C$_{4}$H$_{10}$N$_{12}$O$_{8}$ (C2/c), under an applied pressure of 1.5 GPa by SCAN+rVV10 → calculated E$_{g}$ 3.27 eV
Li4ZrRuO6 (C2) by r²SCAN → energy separation to the next valence band of the same spin 0.60 eV
NbAlBr$_{8}$ (Cmcm) by r2SCAN+rVV10 → E$_{form}$ -1.10 eV per atom
Ge$_{2}$SiS$_{4}$ (P2$_{1}$/c), Al on the Si site (Al$_{\mathrm{Si}}$) by r2SCAN+rVV10 with HSE06 band edges → E(0/-1) - E$_{VBM}$ 0.68 eV, E$_{CBM}$ - E(0/-1) 2.37 eV
ScCo3Zn9 (C2/m) by r²SCAN → volume per atom 13.8 Å3/atom
SnPd$_{7}$Sb$_{2}$Te$_{2}$ (I4/mmm) by r²SCAN → DOS(E$_{F}$) (with SOC) 0.37 per eV per atom
ZnGeAs$_{2}$(110) [I$\bar{4}$2d] grown on GaP(110) [F$\bar{4}$3m] by r2SCAN+rVV10 with dielectric-dependent hybrid r2SCAN band edges (remark: not checked against measurements) → valence-band offset (ZnGeAs$_{2}$ minus GaP) 0.63 eV, conduction-band offset (ZnGeAs$_{2}$ minus GaP) -0.70 eV
CrGaCoO$_{4}$ (P4$_{1}$22), temperature: 600 K by r2SCAN+U → intragranular κ$_{lat}$ along the a axis (grain size 100 nm) 5.9 W/mK, grain-interior phonon thermal conductivity parallel to b at 100 nm grain size 5.9 W/mK, κ$_{L}$ along c in a single 100 nm grain 6.5 W/mK